SnGeSi2O8 (Immm, no. 71) by PET-OMAD-S (machine-learned potential) -> min. optical phonon freq. at Γ (imag. as negative) 129.1 cm-1, average linear CTE at 300 K 5.037 ppm/K, overall Grueneisen parameter (T = 300 K) 1.225, molar heat capacity at constant pressure and 300 K 199.6 J/(mol K), S at 298.15 K 152.9 J/(mol K)